DFT results

Formula  Symmetry  System  Functional  Remark  Result
triclinic Sr$_2$Te$_3$  P-1, #2  -  HSE06  -  ρ 4.906 g/cm³; avg. NN distance r$_{NN}$ 3.149 Å; length of lattice vector a 4.999 Å; unit cell dimension b 5.884 Å; c 6.824 Å; avg. 1NN shell distance (Te site) 3.038 Å
glassy Si$_{0.6}$Al$_{0.4}$O$_{1.08}$N$_{0.48}$  -  -  r2SCAN+rVV10  a learned potential made the glass  mass density 2.855 g/cm³; Young's modulus of elasticity 148.250 GPa; average cation CN 4.129; mean bond distance 1.739 Å; energy of formation ΔE$_f$ -2.385 eV/atom
rhombohedral Sn$_3$Sb$_4$  R-3m, #166  -  vdW-DF3-opt2  -  ρ 6.69 g/cm³; DOS at the Fermi level 0.35 per eV per atom
trigonal HfTeS  P3m1, #156  -  r2SCAN+rVV10  -  ρ 7.05 g/cm³; formation energy ΔE$_{cp}$ relative to the most competing phases 20 meV/atom; atomisation energy per atom 5.46 eV/atom; DOS at the Fermi level 0.04 per eV per atom
tetragonal La$_2$CaS$_2$F$_4$  I4/mmm, #139  -  r²SCAN  -  ρ 4.90 g/cm³; formation energy ΔE$_{cp}$ relative to the most competing phases 5 meV/atom; atomisation energy per atom 5.86 eV/atom
Sr2ZnO2(SeO4)  P1  -  r²SCAN  -  ρ 4.70 g/cm³; formation energy ΔE$_{cp}$ relative to the most competing phases 76 meV/atom; atomisation energy per atom 4.43 eV/atom
glassy In$_2$O$_3$–SnO$_2$–Ga$_2$O$_3$ (35.8 mol% In$_2$O$_3$, 54 mol% SnO$_2$, 10.2 mol% Ga$_2$O$_3$)  -  -  r2SCAN+rVV10  a learned potential made the glass  mass density 6.562 g/cm³; Young's modulus of elasticity 110.002 GPa; average cation CN 5.566; mean bond distance 2.094 Å; energy of formation ΔE$_f$ -1.795 eV/atom
Zr6SnSi2  P21/m  -  r²SCAN  -  ρ 6.38 g/cm³; formation energy ΔE$_{cp}$ relative to the most competing phases 74 meV/atom; atomisation energy per atom 5.87 eV/atom; DOS at the Fermi level 0.67 per eV per atom
glassy Bi$_2$O$_3$–TiO$_2$ (43.9 mol% Bi$_2$O$_3$, 56.1 mol% TiO$_2$)  -  -  r2SCAN+rVV10  a learned potential made the glass  mass density 7.224 g/cm³; Young's modulus of elasticity 66.3 GPa; average cation CN 5.51; mean bond distance 2.173 Å; energy of formation ΔE$_f$ -2.19 eV/atom
rhombohedral Al$_5$N$_2$As$_2$Sb  R3m, #160  -  r²SCAN  -  ρ 3.930 g/cm³; avg. NN distance r$_{NN}$ 2.145 Å; length of lattice vector a 3.680 Å; c 46.98 Å; avg. 1NN shell distance (Al site) 2.240 Å
trigonal Ta$_2$Sc$_4$C$_4$O  P-3m1, #164  -  r²SCAN  -  ρ 7.14 g/cm³; atomisation energy per atom 7.24 eV/atom; DOS at the Fermi level 0.211 per eV per atom
amorphous Ge36P11Se53  -  -  r2SCAN+rVV10  a learned potential made the glass  mass density 4.275 g/cm³; Young's modulus of elasticity 21.930 GPa; average atomic coordination 2.814; mean bond distance 2.390 Å; energy of formation ΔE$_f$ -0.124 eV/atom
amorphous Co51Fe31B18  -  -  r²SCAN  a learned potential made the glass  mass density 8.012 g/cm³; average atomic coordination 12.335; mean bond distance 2.445 Å; energy of formation ΔE$_f$ 0.011 eV/atom
tetragonal AlTlAgKS$_4$  I-4, #82  -  HSE06  -  ρ 3.991 g/cm³; avg. NN distance r$_{NN}$ 2.444 Å; length of lattice vector a 6.274 Å; c 10.71 Å; mean K-site bond distance (CN = 4) 2.978 Å
tetragonal Ga$_4$Au$_3$PtBa$_2$  P-4m2, #115  -  r²SCAN  -  ρ 9.95 g/cm³
glassy HfO$_2$–SiO$_2$–Al$_2$O$_3$ (47.7 mol% HfO$_2$, 38.6 mol% SiO$_2$, 13.6 mol% Al$_2$O$_3$)  -  -  r2SCAN+rVV10  a learned potential made the glass  mass density 5.51 g/cm³
trigonal Ce$_2$H$_2$TeSe  P-3m1, #164  -  r²SCAN  -  ρ 6.56 g/cm³
La2MgIrO6  R-3  -  r²SCAN  -  ρ 7.95 g/cm³
tetragonal Au$_2$Lu  I4/mmm, #139  -  r²SCAN  -  ρ 15.86 g/cm³; formation energy ΔE$_{cp}$ relative to the most competing phases -102 meV/atom; atomisation energy per atom 4.61 eV/atom; DOS at the Fermi level 0.31 per eV per atom
tetragonal Mn$_6$V$_3$Nb  P4/mmm, #123  -  r²SCAN  -  ρ 6.72 g/cm³; formation energy ΔE$_{cp}$ relative to the most competing phases 16 meV/atom; atomisation energy per atom 4.11 eV/atom; DOS at the Fermi level 0.41 per eV per atom
glassy Ge$_{15}$As$_5$Sb$_{18}$Se$_{62}$ (at.%)  -  -  a learned potential  -  mass density 4.543 g/cm³; total atom concentration 31.993 atoms/nm³; average coordination number Z 2.590
hexagonal Co$_3$H  P6$_3$/mmc, #194  -  r²SCAN  -  ρ 8.73 g/cm³; atomisation energy per atom 4.08 eV/atom; DOS at the Fermi level 0.56 per eV per atom
hexagonal Al$_6$Zn$_2$Co  P-62m, #189  -  r²SCAN  -  ρ 4.41 g/cm³
triclinic Sn$_3$Zn$_3$TaZr$_2$Mg$_3$  P-1, #2  P-1 ordered phase, 56% dissimilar pairs  r²SCAN  -  ρ 7.191 g/cm³; avg. NN distance r$_{NN}$ 2.930 Å; length of lattice vector a 6.049 Å; unit cell dimension b 9.334 Å; c 9.527 Å